{"formula": "ScBe2B2C", "sg": "I4/mmm", "xc": "r2SCAN", "enthalpy of formation [eV atom⁻¹]": -0.29}